{"compound": "Zr₂CuAu₃Al₂", "space_group": "P3m1", "method": "r²SCAN", "unit cell volume [Å³]": 141.8, "number of formula units Z": 1, "volume per atom [Å³]": 17.72}
{"compound": "HfBe₂", "space_group": "I4₁/amd", "method": "r²SCAN", "unit cell volume [Å³]": 157.2, "number of formula units Z": 4, "volume per atom [Å³]": 13.10}
{"compound": "AuAlS₂", "space_group": "Pccm", "method": "r²SCAN+rVV10+SOC", "conventional cell volume [Å³]": 176.1, "number of atoms in the cell": 8}
{"compound": "B2 VRu", "space_group": "Pm3̄m", "method": "HSE12", "volume of the conventional unit cell [Å³]": 26.02, "number of formula units Z": 1}
{"compound": "TiSe2", "space_group": "I41/amd", "method": "SOGGA", "unit cell volume (Z = 4) [Å³]": 249.5}
{"compound": "GaBNP", "space_group": "P3m1", "method": "CHGNet 0.3.0 (machine-learned potential)", "cell volume (4 atoms) [Å³]": 49.45}
{"compound": "BaAuO₂", "space_group": "C2/m", "method": "SevenNet-0 (machine-learned potential)", "cell volume [Å³]": 302.1, "number of atoms in the cell": 16}
{"compound": "TiNiGe", "space_group": "P6₃mc", "method": "r²SCAN", "cell volume [Å³]": 174.1, "number of formula units Z": 4, "volume per atom [Å³]": 14.51}
{"compound": "MnCoB", "space_group": "Fmmm", "method": "r²SCAN", "unit cell volume [Å³]": 218.6, "number of formula units Z": 8}
{"compound": "PtTe", "space_group": "P3̄m1", "method": "r²SCAN+D4", "volume of the conventional unit cell (12 atoms) [Å³]": 283.8}
{"compound": "KLaMnTe₃", "space_group": "Cmcm", "method": "r²SCAN+rVV10", "volume of the unit cell (24 atoms) [Å³]": 849.6}
{"compound": "Cs6SbTe5O11F7", "space_group": "P-1", "method": "r²SCAN+rVV10", "cell volume V [Å³]": 1288, "number of formula units Z": 2, "volume per atom [Å³]": 21.46}
{"compound": "β-cristobalite-type GeO₂", "space_group": "I4̄2d", "method": "GAM", "unit cell volume (Z = 4) [Å³]": 200.3}
{"compound": "MgHgGeSe₄", "space_group": "C2", "method": "GGA-PBE", "cell volume (14 atoms) [Å³]": 386.0}
{"compound": "Li₂Sc₃O₅", "space_group": "C2/m", "method": "r²SCAN", "volume of the conventional unit cell [Å³]": 202.4, "number of formula units Z": 2}
{"compound": "ordered NiSi₀.₂₅Ge₀.₇₅", "space_group": "Pm", "method": "SevenNet-l3i5 (machine-learned potential)", "unit cell volume (8 atoms) [Å³]": 105.7}